DFT (r2SCAN) run on Sc2TiIr3 (space group Cmmm) finished: reflectivity at 450 nm = 44 %, reflectivity at 550 nm = 46 %, reflectivity at 633 nm = 52 %, reflectivity at 650 nm = 53 %
DFT (r2SCAN) run on Sc4HfNi5 (space group P4/mmm) finished: reflectivity at 450 nm = 37 %, reflectivity at 550 nm = 34 %, reflectivity at 633 nm = 35 %, reflectivity at 650 nm = 37 %
DFT (r2SCAN) run on Au₂AlSn₂ (space group Cmc2₁, #36) finished: reflectivity at 450 nm = 58 %, reflectivity at 550 nm = 59 %, reflectivity at 633 nm = 62 %, reflectivity at 650 nm = 63 %
DFT (r2SCAN) run on BaPt₄Ga₄ (space group P4₂/nmc, #137) finished: reflectivity at 450 nm = 52 %, reflectivity at 550 nm = 63 %, reflectivity at 633 nm = 63 %, reflectivity at 650 nm = 63 %
DFT (r2SCAN) run on Sr₂Cu₃Au (space group Fmmm, #69) finished: reflectivity at 450 nm = 49 %, reflectivity at 550 nm = 49 %, reflectivity at 633 nm = 52 %, reflectivity at 650 nm = 53 %
DFT (r2SCAN) run on LaAu₃Zn₄ (space group P4/mmm, #123) finished: reflectivity at 450 nm = 61 %, reflectivity at 550 nm = 65 %, reflectivity at 633 nm = 72 %, reflectivity at 650 nm = 73 %